Computed values

According to r2SCAN+SOC, InSb3S6 [#11] has a valence spin splitting of 0.00 meV, a valence spin splitting coefficient α of 0.00 eV Å, a conduction spin splitting of 0.00 meV and a conduction spin splitting coefficient α of 0.00 eV Å.

According to r2SCAN+U, ZnMnCr2F8 [#12] has an energy above hull of 45 meV/atom and a density of 4.13 g/cm³.

According to r2SCAN, TaVPt2 [P4/mmm] has a density of 17 g/cm³.

According to MVS, C substituting for N (next to 3 Ga and 3 Sc) in Sc3InGa2N6 [Pm] (1 in 12) has a calculated widest gap near the Fermi level of 0.979 eV and a calculated gap between filled and empty levels of 0.000 eV.

According to r2SCAN with HSE06 band edges, substitutional C on the O site in TiO2(B) [#12] (Wyckoff position 4i (0.26, 0, 0.15)) (remark: further charges may be stable) has a transition level above valence band (+4/-2) of 2.95 eV and a transition level below conduction band (+4/-2) of 1.43 eV.

According to r2SCAN, Li4ThSe4 [#12] has a hole mass (at 10° from [10−1]) of 0.72 m_e, a hole mass (along b) of 1.6 m_e and a hole mass (at 10° from [101]) of 2.8 m_e.

At the r2SCAN+U level, MgCr2Sb2(PO4)4 [P-1] shows a magnetic moment of 0.32 μB per atom.

According to r2SCAN+SOC, NiSi3P4 [#121] (remark: The undoped crystal's own electrons and holes change the coefficient by 10 μV/K or more up to 10¹⁹ per cm³ at 600 K and up to 10²⁰ at 900 K, and the second set's often at heavier doping and lower temperature too. Those values hang on the gap, and on giving electrons and holes the same relaxation time. r2SCAN usually makes a gap too narrow. HSE06 gives these bands a gap of 0.90 eV) has a undoped conductivity over relaxation time (300 K) of 0.00085 ×10¹⁸ per Ω m s, a undoped conductivity over relaxation time (600 K) of 0.17 ×10¹⁸ per Ω m s and a undoped conductivity over relaxation time (900 K) of 1.4 ×10¹⁸ per Ω m s.

According to r2SCAN, Ca2AgO2(AsO4) [#36] has a bulk over shear modulus of 2.45, a longitudinal sound speed of 4.42 km/s, a transverse sound speed of 2.27 km/s, a mean sound speed of 2.54 km/s, a Debye temperature of 311 K and a minimum lattice thermal conductivity of 0.84 W/(m K).

According to r2SCAN+rVV10, Tl2TeBr6 [P4/mnc] has a nearest neighbours (Te–Br) of 2.70 Å and a nearest neighbours (Tl–Br) of 3.42 Å.

According to CCSD(T) embedded in RPA+, Mg(i) migration in zinc-blende BAs (q = +2) (remark: The region's orbitals weren't clearly set apart from the rest in both structures, so the two regions may not be alike; this method missed its lab check) has a migration barrier (in all three dimensions) of 2.13 eV.

At the PBEsol level, NbCoB3 [#63] shows a volume of 8.6 Å³ per atom.

According to r2SCAN+rVV10, C2H5N4O3PZn [#14] has an elastic constant (C11) of 48.1 GPa, an elastic constant (C12) of 18.0 GPa, an elastic constant (C13) of 21.3 GPa, an elastic constant (C22) of 22.0 GPa, an elastic constant (C23) of 12.6 GPa and an elastic constant (C33) of 44.8 GPa.

According to r2SCAN, LaAu6Al3 [#1] has a field gradient Vzz (La) of 9.05 ×10²¹ V/m², a quadrupole coupling size (La) of 45.1 MHz and a highest NQR line (La) of 9.64 MHz.

According to r2SCAN+rVV10, Sr(H2PO2)2 [C2/c] has a mean on site force constant (Sr) of 118 N/m, a mean on site force constant (H) of 150 N/m, a mean on site force constant (P) of 907 N/m and a mean on site force constant (O) of 333 N/m.

At the rVV10 level, Re3S5Te [#8] (remark: without LO-TO splitting) shows a highest zone-center phonon of 375 cm⁻¹.

According to r2SCAN and HSE06, MnGa2SeS3 [#1] (remark: signs depend on the cell's orientation) has a piezoelectric stress coefficient (e31) of -0.01 C/m², a piezoelectric stress coefficient (e32) of 0.06 C/m², a piezoelectric stress coefficient (e33) of -0.01 C/m², a piezoelectric stress coefficient (e34) of 0.00 C/m², a piezoelectric stress coefficient (e35) of -0.03 C/m² and a piezoelectric stress coefficient (e36) of 0.17 C/m².

According to r2SCAN, PtAu2 [#166] has a colour CIELAB (L*) of 83, a colour CIELAB (a*) of 0.00, a colour CIELAB (b*) of 6 and a colour CIELAB (C*) of 6.

According to BEEF-vdW, NiAs-type RhBi has a lowest optical phonon at the zone centre (negative if imaginary) of 92.00 cm⁻¹.

According to r2SCAN, ordered Sr0.95Ca0.05 [#123] has a field gradient Vzz (Ca) of 0.16 ×10²¹ V/m², a field gradient's asymmetry (Ca) of 0.00, a quadrupole coupling size (Ca) of 0.153 MHz and a highest NQR line (Ca) of 0.033 MHz.

At the r2SCAN+rVV10 level, K3Ce2TmS6 [#12] shows a hole mass (along b) of 34 m_e.

According to HSE06, C16H18ClNO2S [P-1] has a calculated band gap of 4.71 eV.

At the PBEsol level, PtSi4C4Sn [#156] (+1.5% (11-20) biaxial strain, out-of-plane dimension fixed) shows a lowest optical phonon at the zone centre (negative if imaginary) of 52.08 cm⁻¹.

According to r2SCAN+rVV10 with HSE06 band edges, a Te vacancy defect in BiSb3Te6 [#160] (on the 3a site, fractional coordinates 0, 0, 0.91) (remark: further charges may be stable) has a zero phonon line (electron capture at charge +1) of 0.32 eV, a relaxation energy (electron capture at charge +1) of 0.18 eV, a mean phonon energy (electron capture at charge +1) of 10 meV, a lower bound on the Huang Rhys factor (electron capture at charge +1) of 16.8 and a classical barrier to nonradiative capture (electron capture at charge +1) of 0.03 eV.